Computed values

tetragonal AlZn3Ni12 [P4/mmm, tetragonal]
functional: r2SCAN + SOC
anisotropy constant K: -0.073 MJ/m³
magnetic anisotropy energy (MAE): -0.0067 meV per magnetic atom
spin magnetization μ₀M: 0.35 T

tetragonal Pt8Cr [I4/mmm, tetragonal]
functional: r2SCAN + SOC
anisotropy constant K: 3.49 MJ/m³
magnetic anisotropy energy (MAE): 3.0 meV per magnetic atom
anisotropy field Ba: 42 T
magnetic hardness parameter κ: 9.94
BH_max limit: 9 kJ/m³
spin magnetization μ₀M: 0.21 T

trigonal RuLiKF6 [P312, trigonal]
functional: r2SCAN + SOC
anisotropy constant K: -8.55 MJ/m³
magnetic anisotropy energy (MAE): -7.3 meV per magnetic atom
spin magnetization μ₀M: 0.17 T

orthorhombic PtNi [Pmmn, orthorhombic]
functional: r2SCAN + SOC
anisotropy constant K: 6.86 MJ/m³
magnetic anisotropy energy (MAE): 1.1 meV per magnetic atom
anisotropy field Ba: 31 T
magnetic hardness parameter κ: 5.22
BH_max limit: 63 kJ/m³
spin magnetization μ₀M: 0.56 T
expt.: PtNi (disordered, Fm-3m): saturation moment per atom = 0.25 μB (disordered, vibrating sample magnetometer)

tetragonal CuNi2Mn [I4/mmm, tetragonal]
functional: r2SCAN + SOC
anisotropy constant K: 0.38 MJ/m³
magnetic anisotropy energy (MAE): 0.11 meV per magnetic atom
anisotropy field Ba: 0.83 T
magnetic hardness parameter κ: 0.60
BH_max limit: 265 kJ/m³
spin magnetization μ₀M: 1.15 T

rhombohedral bismuth iron oxide (BiFeO3) [R-3c, rhombohedral]
functional: r2SCAN + SOC
anisotropy constant K: -0.80 MJ/m³
magnetic anisotropy energy (MAE): -0.30 meV per magnetic atom

tetragonal NiCoV2 [P4/mmm, tetragonal]
functional: r2SCAN + SOC
anisotropy constant K: 0.22 MJ/m³
magnetic anisotropy energy (MAE): 0.064 meV per magnetic atom

orthorhombic Ga5MnSc6 [Immm, orthorhombic]
functional: r2SCAN + SOC
anisotropy constant K: 0.099 MJ/m³
magnetic anisotropy energy (MAE): 0.14 meV per magnetic atom
spin magnetization μ₀M: 0.12 T

monoclinic InScMnTe3 [P2_1/m, monoclinic]
functional: r2SCAN + SOC
anisotropy constant K: 0.16 MJ/m³
magnetic anisotropy energy (MAE): 0.18 meV per magnetic atom

tetragonal MnTl2CsBr5 [I4/mcm, tetragonal]
functional: r2SCAN + SOC
anisotropy constant K: -0.044 MJ/m³
magnetic anisotropy energy (MAE): -0.082 meV per magnetic atom

MnCoP2 [P21/m]
functional: r2SCAN + SOC
anisotropy constant K: 0.15 MJ/m³
magnetic anisotropy energy (MAE): 0.044 meV per magnetic atom